With N12-SX, we obtain for a RbTlI2(10-10) slab (space group No. 166) (5.8 Å film) (remark: doubtful: it includes the strain energy of another functional's geometry) a specific surface energy of 0.14 J/m^2. Calculations on a HfZr5N6(131) slab (space group No. 12) with r2SCAN meta-GGA yield a specific surface energy of 1.58 J/m^2. Calculations on a Gd8CuGa7O24(10-1) slab (space group No. 14) with r2SCAN meta-GGA yield a specific surface energy of 1.56 J/m^2. Calculations on a Mn2Fe7(10-13) slab (space group No. 164) with r2SCAN meta-GGA yield a specific surface energy of 2.19 J/m^2. Calculations on an AuIn3O6(110) slab (space group No. 2) with r2SCAN meta-GGA yield a specific surface energy of 0.78 J/m^2. Calculations on the (11-20) surface of delafossite CuAlO2 (space group R-3m) (ending in CuAlO2 over CuAlO2) with r2SCAN meta-GGA yield a specific surface energy of 1.55 J/m^2. With r2SCAN+rVV10, we obtain for a MoRh2Co(100) slab (space group No. 139) (3.8 Å film) (remark: doubtful: it includes the strain energy of another functional's geometry) a specific surface energy of 3.08 J/m^2. With r2SCAN+rVV10, we obtain for a CdZn2TeSe2(31-1) slab (space group No. 9) a specific surface energy of 0.42 J/m^2. With GGA-PBEsol, we obtain for a ZrTa2Al4(101) slab (space group No. 139) (12.6 Å film) a specific surface energy of 2.10 J/m^2. With EAM (force field), we obtain for a Ta6Co7(10-11) slab (space group No. 166) (12.3 Å film) a specific surface energy of 2.38 J/m^2. With r2SCAN meta-GGA, we obtain for a Co3Si5(40-1) slab (space group No. 12) (no spin) a specific surface energy of 1.63 J/m^2. With r2SCAN meta-GGA, we obtain for a Mn3C2(0001) slab (space group No. 167) (4.4 Å film) a specific surface energy of 2.29 J/m^2.